According to r²SCAN, Ti5MnSn3 in P63/mcm has an energy above hull of 16 meV/atom, a cohesive energy of 4.38 eV/atom, a states at Fermi level of 0.82 per eV per atom, an unenhanced Sommerfeld coefficient of 17.37 mJ/(mol K²), a density of 6.72 g/cm³ and a formation energy with spin-orbit coupling of -0.335 eV/atom.
According to PBEsol+DMFT, ZrTiMn2Co2 in P-4m2 (2 + 2 superlattice) has an electronic heat capacity coefficient γ of 38.970 mJ/(mol K²).
According to PBEsol+DMFT, barium nickel zinc germanide (BaNiZnGe$_2$) in F222, No. 22 has an electronic heat capacity coefficient γ of 6.310 mJ/(mol K²).
At the r²SCAN level, intermetallic YPtAl$_2$ in Pnma, No. 62 shows an energy above hull of 34 meV/atom, a cohesive energy of 5.29 eV/atom, a states at Fermi level of 0.26 per eV per atom, an unenhanced Sommerfeld coefficient of 2.48 mJ/(mol K²), a density of 7.39 g/cm³ and a formation energy with spin-orbit coupling of -1.042 eV/atom.
At the r²SCAN level, palladium zinc arsenide (Pd$_6$ZnAs$_2$) in C2/m, No. 12 shows an energy above hull of 116 meV/atom, a cohesive energy of 3.84 eV/atom, a states at Fermi level of 0.41 per eV per atom, an unenhanced Sommerfeld coefficient of 8.64 mJ/(mol K²) and a density of 10.44 g/cm³.
At the r2SCAN+rVV10 level, tin arsenide (Sn$_6$As$_5$) in C2/m, No. 12 shows an energy above hull of 93 meV/atom, a cohesive energy of 3.28 eV/atom, a states at Fermi level of 0.37 per eV per atom, an unenhanced Sommerfeld coefficient of 9.6 mJ/(mol K²), a density of 6.37 g/cm³ and a formation energy with spin-orbit coupling of 0.008 eV/atom.
At the r2SCAN+rVV10 level, glassy Si$_{0.66}$Ca$_{0.34}$O$_{1.228}$N$_{0.288}$ (remark: a learned potential made the glass) shows a vibrational entropy at 300 K of 1.86 k_B per atom and a zero-point energy of 92.8 meV/atom.
At the r²SCAN level, stannite copper zinc germanium selenide (Cu2ZnGeSe4) shows an isochoric heat capacity (50 K) of 68.0 J/(mol K), an isochoric heat capacity (100 K) of 134.4 J/(mol K), an isochoric heat capacity (200 K) of 178.4 J/(mol K), an isochoric heat capacity (298 K) of 189.6 J/(mol K), an isochoric heat capacity (600 K) of 196.8 J/(mol K) and an isochoric heat capacity (1000 K) of 198.4 J/(mol K).
According to r2SCAN+rVV10, amorphous Hf58Al42 oxynitride with 35% N (remark: a learned potential made the glass) has a vibrational entropy at 300 K of 2.13 k_B per atom and a zero-point energy of 77.0 meV/atom.
At the r²SCAN level, intermetallic Mg$_4$Pd in I4$_1$/a, No. 88 shows an energy above hull of 74 meV/atom, a cohesive energy of 2.46 eV/atom, a states at Fermi level of 0.31 per eV per atom, an unenhanced Sommerfeld coefficient of 3.60 mJ/(mol K²) and a density of 3.25 g/cm³.
According to r²SCAN, Co2Ni5Pt5 in C2/m has an energy above hull of 19 meV/atom, a cohesive energy of 5.20 eV/atom, a states at Fermi level of 0.85 per eV per atom, an unenhanced Sommerfeld coefficient of 23.9 mJ/(mol K²), a density of 15.02 g/cm³ and a formation energy with spin-orbit coupling of -0.102 eV/atom.
At the r2SCAN+rVV10 level, bismuth molybdenum sulfide (BiMoS) in C2/m, No. 12 shows an energy above hull of 56 meV/atom, a cohesive energy of 4.31 eV/atom, a states at Fermi level of 0.25 per eV per atom, an unenhanced Sommerfeld coefficient of 1.77 mJ/(mol K²), a density of 8.51 g/cm³ and a formation energy with spin-orbit coupling of -0.426 eV/atom.
According to r²SCAN, intermetallic TaMoCo$_4$ in F$\bar{4}$3m, No. 216 has an energy above hull of 47 meV/atom, a cohesive energy of 5.45 eV/atom, a states at Fermi level of 0.72 per eV per atom, an unenhanced Sommerfeld coefficient of 10.20 mJ/(mol K²), a density of 11.23 g/cm³ and a formation energy with spin-orbit coupling of -0.034 eV/atom.
At the r²SCAN level, intermetallic Sr$_4$Pt$_2$Ag in Cm, No. 8 shows an energy above hull of 30 meV/atom, a cohesive energy of 3.69 eV/atom, a states at Fermi level of 0.34 per eV per atom, an unenhanced Sommerfeld coefficient of 5.60 mJ/(mol K²), a density of 6.33 g/cm³ and a formation energy with spin-orbit coupling of -0.592 eV/atom.
At the PBEsol level, intermetallic TaPd in P4/mmm, No. 123 shows a lowest optical phonon at the zone centre (negative if imaginary) of 129.8 cm⁻¹, a mean linear thermal expansion coefficient at 300 K of 8.116 10⁻⁶/K, a mean Grüneisen parameter at 300 K of 2.180, a heat capacity at constant pressure at 300 K of 49.68 J/(mol K) and an entropy at 298.15 K of 74.12 J/(mol K).
According to r²SCAN, intermetallic ScHfNi$_{10}$ in Pmmm, No. 47 has an energy above hull of 40 meV/atom, a cohesive energy of 5.01 eV/atom, a states at Fermi level of 0.71 per eV per atom, an unenhanced Sommerfeld coefficient of 20.0 mJ/(mol K²), a density of 9.03 g/cm³ and a formation energy with spin-orbit coupling of -0.263 eV/atom.